DFT results

According to HSE06, monoclinic Fe2Ni3Ir2 [C2/m] has a calculated band gap of 0.00 eV.